Computed values

Compound & Symmetry & Theory & Result \\
\hline
CaVO3 & P-1 & r²SCAN+U & site moments (V) 0.78 μB \\
Ni₅Pd & Pmmn, #59 & r2SCAN & site moments (Pd) 0.27 μB \\
Cs₃NpCl₆ & C2/m, #12 & r²SCAN+rVV10 & site moments (Np) 3.68 μB \\
CeMgPd & P-62m, #189 & r2SCAN & site moments (Ce) 1.04 μB \\
AgCdCr4Se8 & F-43m & r2SCAN & site moments (Ag) -0.08 μB; site moments (Cr) 2.93 μB \\
V₃RuRh₆ & P2₁/m, #11 & r2SCAN & site moments (Ru) -0.17 μB \\
K₃Ni₂PaO₆ & C2/m, #12 & r²SCAN+U & site moments (Ni) 1.70 μB \\
LiPbNpBr6 & P-31c & r²SCAN+U & site moments (Np) 3.77 μB \\
ZrRhIrAl & F-43m, #216 & r2SCAN & site moments (Rh) 0.27 μB; site moments (Ir) 0.14 μB \\
NaCeOsH₆ & F-43m, #216 & r2SCAN & site moments (Ce) 0.95 μB \\
K₂LiMnO₄ & C2/m, #12 & r²SCAN+U & site moments (Mn) 1.55 μB \\
CsCdNpSe3 & Cmcm & r²SCAN+rVV10 & site moments (Np) 3.77 μB \\
AgMnPuO6 & P-31c & r²SCAN+U & site moments (Ag) -0.10 μB; site moments (Mn) 2.61 μB; site moments (Pu) 1.55 μB; site moments (O) -0.12 μB \\